r2SCAN meta-GGA gives Ti2CoNi (space group Pm-3m) a net magnetic moment μ of 0.12 μB per atom.
r2SCAN meta-GGA gives Li6Mg3Tl (space group P21/m) a net magnetic moment μ of 0.00 μB per atom.
r2SCAN meta-GGA predicts that Ni12Al4C (space group P4/mmm) has a net magnetic moment μ of 0.12 μB per atom.
r2SCAN meta-GGA gives CsW(PO4)2 (space group C2/m) (remark: the magnetic order is undecided) a net magnetic moment μ of 0.08 μB per atom.